DFT (r2SCAN) predicts that Fe2AlB2 MAB phase (at 300 K) has a third-order force as a percentage of the second-order force for classical thermal displacements of 13, a percent of heat-carrying phonon scattering due to four-phonon processes of 4 and a Wigner coherence term as a percentage of total κ_L of 0.00. DFT (r2SCAN) predicts that antiperovskite MgNi3C has a magnetic moment on the nickel atom of 0.16 μB and a magnetic moment on the carbon atom of 0.04 μB. CCSD(T) embedded in RPA+ predicts that Sn migration by the interstitial mechanism in BN (zinc-blende, charge +2) (remark: this method missed its lab check) has a ΔE_m for three-dimensional migration of 7.11 eV. DFT (r2SCAN) gives the (11-1) facet of AgSiF5 (space group C2/c, monoclinic) (outermost layer Ag, subsurface F) a surface energy γ of 0.22 J/m2. HSE06+BSE gives Na2LiRhH6 (space group P-3m1) (+1.6% biaxial strain in the (0001) plane) an energy of the first bright exciton of 3.668 eV and an index of refraction n at a wavelength of 589 nm accounting for electron-hole attraction of 2.047. DFT (r2SCAN) predicts that Y3IrIn5 (space group P-62m, hexagonal) has an elastic modulus c11 of 132 GPa, an elastic modulus c12 of 47.1 GPa, an elastic modulus c13 of 53.2 GPa, an elastic modulus c33 of 128 GPa and an elastic modulus c44 of 60.2 GPa. When SiC (6H, P63mc) is measured, the thermal conductivity is 4.9 W/(cm K), or 490 W/(m K) (single crystal, in the basal plane, 300 K, n-type, N impurity 1e17 per cm3, longitudinal heat flow). When unstrained SiC (4H, P63mc) is measured, the thermal conductivity is 345 W/(m K) (single crystal, along c, 300 K, semi-insulating). When unstrained SiC (phase not stated) is measured, the thermal conductivity is 4.9 W/(cm K) (300 K). DFT (r2SCAN) gives wurtzite SiC (-1.5% biaxial strain in the (11-20) plane) a frequency of the lowest Γ-point optical mode (negative values denote imaginary frequencies) of 269.4 cm^-1, a directionally averaged lattice thermal conductivity κ_L at room temperature of 565.8 W/mK, a lattice thermal conductivity perpendicular to the c axis at room temperature of 588.3 W/mK, a lattice thermal conductivity in the c direction at room temperature of 520.6 W/mK and a mean κ_lat of the monoisotopic crystal at room temperature of 647.2 W/mK. DFT (r2SCAN) gives Sc4GaGeC2 (space group P-6m2, hexagonal) an ω_p of 4.42 eV, a root-mean-square Fermi velocity of 7.54 ×10⁵ m/s, an electrical resistivity times electron MFP of 22.6 ×10⁻¹⁶ Ω m², a smallest intraband plasma frequency of 0.27 eV, a Drude plasma energy (maximum over directions) of 5.41 eV and a ρλ product along the best axis of 15.1 ×10⁻¹⁶ Ω m². DFT (r2SCAN) gives Y4CoAl (space group C2/c, monoclinic) an Y 4d PDOS per atom integrated over occupied states of 2.1, an occupied Y 4d band centre relative to E_F of -1.42 eV, a Co 3d PDOS per atom integrated over occupied states of 7.9, an occupied Co 3d band centre relative to E_F of -1.88 eV, an Al 3p PDOS per atom integrated over occupied states of 2.5 and an occupied Al 3p band centre relative to E_F of -1.53 eV. hybrid DFT (HSE06) gives the (11-20) facet of MnHgTe2 (space group R-3m, rhombohedral) (7.6 Å film) (remark: doubtful: it includes the strain energy of another functional's geometry) a surface energy γ of 0.24 J/m2. DFT (r2SCAN) predicts that PtInSi (space group F-43m) has a volume per atom of 19.2 Å³ per atom. DFT (LDA) predicts that SnSi4C5 (space group P3m1, trigonal) has a ΔH_f of 0.05 eV per atom.